## RuMg₂O₄ [#74]
r²SCAN results
volume of the conventional unit cell (Z = 4): 306.6 Å³

## FeLi₂SiO₄ [#111]
r²SCAN+U results
unit cell volume: 82.96 Å³
number of formula units Z: 1